Computed values

r2SCAN with HSE06's opening predicts that amorphous SiO2/largely crystalline HfO2 with an oxide layer of 50% Dy and 50% Ga (remark: a learned potential made the glass; 4f levels left out) has a calculated slab Eg of 5.030 eV. r2SCAN with HSE06's opening gives amorphous SiO₂/largely crystalline HfO₂ with a mixed oxide layer of 75% Li and 25% Dy (remark: a learned potential made the glass; 4f levels left out) a calculated slab Eg of 4.945 eV.